DFT results

CoTi2Se4 in C2/m, temperature: 600 | self-consistent phonons (a learned potential corrected by r²SCAN, on DFT's structure as the potential relaxed it when warm) | lowest static phonon frequency in the supercell at 600 K (SCPH, r2SCAN-corrected potential): 37 cm-1 | static frequency of the softest cell-doubling mode at 600 K (SCPH, r2SCAN-corrected potential): 45 cm-1 | static ω(Γ) of the lowest optical branch at T = 600 K (SCPH, ML potential corrected to r2SCAN): 92 cm-1 | lattice anharmonicity σ for thermal plus zero-point displacements at 600 K by SCPH with an r2SCAN-corrected machine-learning force field: 0.35 | mean atomic volume at 600 K by SCPH with an r²SCAN-corrected machine-learned force field: 19.64 A^3/atom | SCPH phonon free energy at 600 K using a machine-learned potential corrected to r2SCAN: -157.5 meV per atom